DFT results

DFT (r2SCAN) run on monoclinic Al2Ga2NAs3 in Cm finished: conventional cell volume (16 atoms) = 307.5 Å³
DFT (PBE) run on monoclinic Ga4AsPSb2 in Pm finished: unit-cell volume (8 atoms) = 207.4 Å³
DFT (PBEsol) run on trigonal Rh3Zn2As in P-3m1 finished: cell volume = 81.22 Å³, number of formula units Z = 1
hybrid DFT (HSE06) run on monoclinic Cu5Ge2S7 in C2 finished: unit cell volume (Z = 2) = 516.0 Å³
DFT (LDA) run on tetragonal Mg6CdSn in P4/mmm (remark: doubtful: the cell isn't fully relaxed) finished: volume of the conventional unit cell = 172.3 Å³, number of formula units Z = 1
HSEsol run on cubic AlSb finished: unit-cell volume = 230.5 Å³, number of formula units Z = 4
rigid-ion Morse (force field) run on orthorhombic SnGeO4 in Pmn2_1 finished: conventional cell volume = 127.7 Å³, number of formula units Z = 2
DFT (r2SCAN) run on tetragonal LiAcPH in P4/nmm finished: cell volume V (8 atoms) = 148.3 Å³
DFT (LDA) run on Sc2AlInGa2N6 in C2 finished: cell volume V (Z = 2) = 243.1 Å³
PET-OMat-S (machine-learned potential) run on monoclinic Hf8Co4Sn3Sb in Cm finished: conventional cell volume = 626.9 Å³, number of formula units Z = 2
r²SCAN+rVV10 run on tetragonal VMo2O6 in P4_2/mnm finished: unit cell volume = 189.9 Å³, number of atoms in the cell = 18, volume per atom = 10.55 Å³
optB86b-vdW run on rhombohedral NaHoO2 in R-3m finished: cell volume (hexagonal axes, 12 atoms) = 163.7 Å³
DFT (r2SCAN) run on trigonal Ba3AmTa2O9 in P-3m1 finished: unit cell volume (Z = 1) = 230.4 Å³, volume per atom = 15.36 Å³
DFT (r2SCAN) run on Bi2Al4O9 in Pbam finished: cell volume = 358.2 Å³, number of atoms in the cell = 30, volume per atom = 11.94 Å³
rev-vdW-DF2 run on SiC in P-6m2 finished: volume of the unit cell (4 atoms) = 55.20 Å³
hybrid DFT (HSE06) run on trigonal YTlGeCl6 in P312 finished: volume of the conventional unit cell (Z = 1) = 295.0 Å³